First-principles data

crystal  space group  system  theory  remark  result
Cl1 H1 Lu1  R-3m, #166  two-dimensional structure, 3-layer stack  r2SCAN+rVV10+SOC  -  cleavage energy 0.25 J m⁻²
B1 Ga1 N2  R3m, #160  -  AM05  -  electron effective mass m* 0.43 m_0
Ba2 Ra1 Se3  P-3m1, #164  -  DFT (PBEsol)  doubtful: it relaxed to a cell whose proportions differ from the given one's by over 8%  highest phonon frequency at q = 0 for the cell used in the calculation 151.7 cm^-1
Cu1 Mn1 Zn2  Fm-3m, #225  -  DFT (r2SCAN)  -  single-crystal elastic constant C11 123 GPa; single-crystal elastic constant C12 109 GPa; single-crystal elastic constant C44 94.9 GPa
Cu1 In4 Pd1 Sc2  Amm2, #38  -  DFT (r2SCAN)  -  interband ε_2 at 0.5 eV 26; interband ε_2 at 0.75 eV 41; interband ε_2 at 1 eV 35; interband ε_2 at 1.25 eV 33; interband ε_2 at 1.5 eV 29; interband ε_2 at 2 eV 20
Cl4 I2 K2 U1  C2/m, #12  -  r2SCAN+U shifted to the HSE06 gap  -  static refractive index n(0) 1.73; high-frequency relative permittivity 3.01; index of refraction n for 589 nm light 1.77; optical birefringence (λ → ∞) 0.066; optical birefringence at 589 nm 0.081; Abbe value 24
AgInGaBi  F-43m  -  DFT (r2SCAN)  -  CIELAB lightness 93; colour parameter a* -1; b* 0.00; chroma (C*_ab) 1
chalcopyrite ZnGeP₂  -  substitutional W on the Ge site (W_{Ge}), site fraction 1/10  hybrid DFT (HSE06)  -  calculated highest occupied to lowest unoccupied eigenvalue gap 0.831 eV
As3 P1 S4 Sc8  R-3m, #166  -  DFT (r2SCAN)  -  K_0 97 GPa
Bi1 In3 Te2  I4/mmm, #139  interstitial F atom (Fᵢ)  r2SCAN+rVV10  -  interstitial fluorine binding energy 2.50 eV; relaxation volume of one F interstitial 19.1 Å³; net spin moment change of the simulation cell after inserting one fluorine atom 0.00 μB
Zr2Ga on AlGaN2(0001)  -  -  DFT (r2SCAN)  -  interface energy -0.82 J m⁻²
Sc4SeS5  C2/m  at 600 K  DFT (r2SCAN)  -  frequency at which the normalised accumulated lattice thermal conductivity reaches 50% 66 cm^-1; frequency at which the normalised accumulated lattice thermal conductivity reaches 90% 172 cm^-1
Ag2 Cd1 S3 Si1 Te1  Cm, #8  -  hybrid DFT (HSE06)  -  calculated minimum vertical gap between the valence and conduction bands 1.71 eV; bandgap calculated with spin–orbit coupling (SOC) 1.49 eV; calculated E_g^dir (with SOC) 1.68 eV
Li2GeVO5  P4/nmm  -  r2SCAN+U  -  minimum V–O interatomic distance 1.64 Å; minimum Ge–O interatomic distance 1.75 Å; minimum Li–O interatomic distance 2.03 Å
a-Ge₁₅As₂₇Te₁₅Se₄₃  -  -  r2SCAN+rVV10  a learned potential made the glass; its conductivities tend to be high  Cahill–Pohl κ_min at 300 K 0.26 W/(m·K); Cahill–Pohl κ_min in the high-temperature limit 0.27 W/(m·K); longitudinal sound velocity 2.24 km/s; transverse sound velocity 1.22 km/s
Ba4 F1 In2  I4/mmm, #139  -  DFT (r2SCAN)  metallic, and in good metals electrons carry most of the heat  Pugh ratio (K/G) 2.26; longitudinal sound velocity v_L 2.79 km/s; v_t 1.47 km/s; Debye velocity 1.65 km/s; Debye temperature θ_D 144 K; minimum lattice thermal conductivity κ_min 0.27 W/(m·K)
Ge1 S2 Sc3(11-20)  P-3m1, #164  thickness t = 7.4 Å  DFT (LDA)  -  electronic DOS in a window of about ±0.2 eV centered on the Fermi energy 0.547 states/eV per atom
Al2 Si1 Ti1  I4/mmm, #139  -  PBEsol+DMFT at 600 K with a fixed double counting, paramagnetic  -  paramagnetic DMFT band gap 0.0 eV; m*/m_band (DMFT) 1.12; DMFT Sommerfeld coefficient per mole of formula units 5.4 mJ/(mol K²); largest instantaneous local magnetic moment along one axis from DMFT 1.65 μB; largest long-lived local moment along one axis in paramagnetic DMFT 0.13 μB
La2 N6 Np1 Ta1  P2₁/c, #14  -  DFT (r2SCAN)  -  calculated E_g^dir (with SOC) 0.38 eV
In2 Pt3 Sc1  Cmmm, #65  -  DFT (r2SCAN)  -  DOS(E_F) 0.27 per eV per atom
Ac2 Al3 Si1  Pmm2, #25  -  DFT (r2SCAN)  -  Drude plasma energy ħΩ_p 3.18 eV; root-mean-square Fermi velocity 5.21 ×10⁵ m/s; product of resistivity and mean free path 26.3 ×10⁻¹⁶ Ω m²; minimum unscreened plasma frequency 2.80 eV; ω_p,max 3.63 eV; ρ × λ (best axis) 19.7 ×10⁻¹⁶ Ω m²
Al1 Nb1 Ti2  Cmcm, #63  -  DFT (r2SCAN)  -  Drude plasma energy ħΩ_p 2.78 eV; root-mean-square Fermi velocity 2.70 ×10⁵ m/s; product of resistivity and mean free path 18.2 ×10⁻¹⁶ Ω m²; minimum unscreened plasma frequency 2.44 eV; ω_p,max 3.01 eV; ρ × λ (best axis) 15.5 ×10⁻¹⁶ Ω m²
Mn1 Sb1 Se5 Sn2  Cmc2₁, #36  -  r2SCAN+rVV10 shifted to the HSE06 gap  -  calculated optical absorption onset relative to E_g 0.11 eV; direct absorption onset at α = 10 μm⁻¹ 0.76 eV; α_direct at λ = 589 nm 37 per μm; ideal PCE at 0.5 μm absorber thickness (direct transitions only) 4.1 %
Ca2 Ir2 Zn1  Immm, #71  -  DFT (r2SCAN)  -  volume 20.4 Å³ per atom
Ac1 La1 Mn1 Nd1 O3 P1 Te1  P4/nmm, #129  -  hybrid DFT (HSE06)  4f levels left out  calculated band-gap energy 1.70 eV
Cu1 Rh1 Zr2  Fm-3m, #225  -  G0W0@r2SCAN  -  hot-electron lifetime at 2 eV (G0W0) 3.35 fs; G₀W₀ IMFP for 2 eV electrons 1.5 nm; G₀W₀ IMFP for 5 eV electrons 0.6 nm; quasihole lifetime at 2 eV from one-shot GW 5.7 fs; hole λ_inel (2 eV, G₀W₀) 2.8 nm
Ge1 Hg2 P4 Sn1  I-4, #82  -  hybrid DFT (HSE06)  -  lowest optical-branch frequency at the BZ center (negative for an imaginary mode) 41.55 cm^-1
Ga2 O8 V3  C2/c, #15  -  r2SCAN+U  without LO-TO splitting  highest phonon wavenumber at q = 0 (without LO–TO splitting) 754 cm^-1
rhombohedral LaAlO₃  R-3c, #167  N-Si pair (N_{O}–Si_{Al})  hybrid DFT (HSE06)  N_O–Si_Al(+5) may not be converged  pairing energy ((N_{O}-Si_{Al})⁺⁵ formed from N_{O}⁺⁴ + Si_{Al}⁺¹, positive means attraction) -0.22 eV
Sc5 Sn3 Zr1  P6₃/mcm, #193  -  DFT (r2SCAN)  -  bandgap calculated with spin–orbit coupling (SOC) 0.00 eV
Au1 Pd5 Sn3  P6₃/mcm, #193  -  HSE12  -  calculated band-gap energy 0.00 eV
amorphous H43Si30N17O10 at 2.040 g/cm³  -  -  r2SCAN+rVV10  a learned potential made the glass; this method failed its lab check; its conductivities tend to be low  AF thermal conductivity at 600 K 0.720 W/(m·K)